Simulation summary

At the PBEsol level, InGaAl2N3P (Cm) shows a cell volume of 222.5 Å³ and a number of atoms in the cell of 16.